{"compound": "V2(PO4)(P2O7)", "space_group": "P-1", "method": "r2SCAN+U shifted to the HSE06 gap", "calculated optical absorption onset relative to Eg [eV]": 0.01, "E_onset (direct absorption, α = 10/μm) [eV]": 1.42, "ideal solar cell efficiency η (thickness L = 0.5 μm, direct absorption) [%]": 28.7}
{"compound": "Hf6ZrCN6", "space_group": "Cm", "system": "S substituting for N (site 2 of 6), 1 in 18", "method": "SCAN+rVV10", "remark": "doubtful: it includes the strain energy of another functional's geometry", "substitution energy E_sub [eV]": 2.8}
{"compound": "As2Co2Th", "space_group": "P4/nmm, tetragonal", "method": "DFT (r2SCAN)", "partial DOS of Th 6d states at EF per eV and Th atom": 0.22, "partial DOS of Th 5f states at EF per eV and Th atom": 0.17, "partial DOS of Co 3d states at EF per eV and Co atom": 0.37, "partial DOS of As 4s states at EF per eV and As atom": 0.017, "partial DOS of As 4p states at EF per eV and As atom": 0.16}
{"compound": "Ba4ZrTi3O12", "space_group": "I4mm", "method": "DFT (r2SCAN)", "magnetization M [μB per atom]": 0.0}